Computed values

The 119Sn Mössbauer spectrum of RhSnS3 [P21/m] was studied in r2SCAN+rVV10, where its Sn Mössbauer isomer shift with respect to CaSnO3 or SnO2 equals 2.37 mm/s, its tin quadrupole splitting Δ equals 0.36 mm/s, its Sn-site Vzz equals -4.38 ×10²¹ V/m² and its electric field gradient asymmetry η at the tin nucleus equals 0.18.
Within TPSS, manganese aluminum [Pm-3m] (+2% biaxial (111) strain at constant perpendicular cell length) is found to have a calculated Eg of 0.00 eV.
hexagonal lanthanum(0001)/lithium chloride (100) was studied in r2SCAN+rVV10 (remark: this method failed a lab check: work of separation), where its work of separation W_sep equals 0.30 J/m².
ordered Ge0.125Si0.875 [P-43m] was studied in r2SCAN + SOC (remark: The undoped crystal's own electrons and holes change the coefficient by 10 μV/K or more up to 10¹⁸ per cm³ at 600 K and up to 10¹⁹ at 900 K, and the second set's often at heavier doping and lower temperature too. Those values hang on the gap, and on giving electrons and holes the same relaxation time. r2SCAN usually makes a gap too narrow. HSE06 gives these bands a gap of 0.94 eV), where its intrinsic electron or hole concentration at 300 K equals 1.7e+14 cm⁻³, its intrinsic electron or hole concentration at 600 K equals 1.5e+17 cm⁻³ and its intrinsic electron or hole concentration at 900 K equals 2.1e+18 cm⁻³.
Within MACE-MPA-0 (machine-learned potential), a neutral Ba vacancy defect in barium zincate [Cmcm] (32-atom supercell, elemental reference states) is found to have an energy of formation of 5.96 eV.
LaAgOSe [P4/nmm] (-1% strain applied along the [001] axis) was studied in r2SCAN+D3(BJ)-ATM, where its softest optical mode frequency at q = 0 (negative if unstable) equals 46.00 cm⁻¹, its orientationally averaged electronic relative permittivity εr,∞ equals 6.774 and its polarization-averaged long-wavelength refractive index equals 2.603.
K2CdSiTe4 [I-42m] (under +3.6% shear between [110] and [001]) was studied in DFT-PBEsol (remark: doubtful), where its total (electronic + ionic) dielectric constant equals 10.8.
Fr2FeF6 [I4/mmm] was studied in r2SCAN+U, where its Fr-site Vzz equals -0.47 ×10²¹ V/m², its electric field gradient asymmetry η at the francium nucleus equals 0.00, its Fe-site Vzz equals 8.93 ×10²¹ V/m² and its electric field gradient asymmetry η at the iron nucleus equals 0.00.
tantalum carbide (100)/molybdenum(100) was studied in r2SCAN+rVV10, where its work of separation W_sep equals 5.76 J/m², its shortest nearest-neighbor distance across the interface equals 2.08 Å and its Φ(TaC) − Φ(Mo) equals -0.250 eV.
Within DFT-r2SCAN, YSc3Ga4 [P4/mmm] is found to have a bulk modulus of 79 GPa.
Within DFT-PBEsol, ordered CdS0.5Se0.5 [I41/amd] ((001) in-plane biaxial strain of +0.75%) is found to have an atomic volume of 21.2 Å3/atom.
Within BEEF-vdW, CrB-type calcium monosilicide is found to have a softest optical mode frequency at q = 0 (negative if unstable) of 142.2 cm⁻¹.